Calculated properties

Q: What does r2SCAN give for spinel CuFeCr4S8?
A: The shear modulus is 46 GPa and the Young's modulus (Y) is 119 GPa.